Simulation summary

Compound & Space group & Method & Result \\
\hline
NiFe & #187 & GGA-PBEsol & total spin moment per formula unit 3.07 μB \\
K$_2$LiYH$_6$ & #225 & r²SCAN & total magnetic moment per formula unit 0.00 μB \\
Co$_3$SnSi$_2$ & #1 & r²SCAN & total magnetic moment 0.1 μB per formula unit \\
Ti2Mo2C3As2 & P-3m1 & r²SCAN & total spin moment 0.00 μB per formula unit \\